Crystal; Space group; System; Method; Dilatation ΔV/V [%]
rhombohedral KNbO3; R3m; 2 GPa; PBEsol; -1.389
RuCoSi4; R-3m; 16 GPa; PBEsol; -6.901
rutile-type ZnF2; -; 16 GPa; PBEsol; -10.36
GaBP2; P3m1; 1.5 GPa; PBEsol; -1.309
rhombohedral Al4C3; R-3m; at 5 GPa; PBEsol; -2.817
wurtzite CdTe; P63mc; at 4.5 GPa; r²SCAN; -8.634
KLaS2; R-3m; 3 GPa; PBEsol; -6.275
LiBC; P6_3/mmc; 12 GPa; PBEsol; -7.909